## ordered Sn2.5Ge1.5Pb (Cm)
GGA-PBE results
volume of the unit cell: 674.2 Å³
number of atoms in the cell: 20
volume per atom: 33.71 Å³

## Hg4Se2STe (Pm)
HSE results
unit cell volume: 239.9 Å³
number of formula units Z: 1

## Cr3Fe3Bi2 (P-6m2)
GGA-PBE results
unit cell volume (8 atoms): 128.6 Å³
volume per atom: 16.08 Å³

## Na3As-type Na3Sb
GGA-PBE results
unit cell volume: 238.6 Å³
number of atoms in the cell: 8

## CuAlBPN4 (I-4)
r²SCAN results
cell volume (16 atoms): 137.1 Å³
volume per atom: 8.570 Å³

## SnGe3SeTe3 (R3m)
GGA-PBEsol results
unit cell volume (hexagonal axes): 625.9 Å³
number of formula units Z: 3

## rock salt ScP (Fm-3m)
GGA-PBE results
unit cell volume: 149.9 Å³
number of formula units Z: 4

## Mg3Cd3Bi4 (Pm)
r²SCAN results
volume of the unit cell: 284.1 Å³
number of formula units Z: 1
volume per atom: 28.41 Å³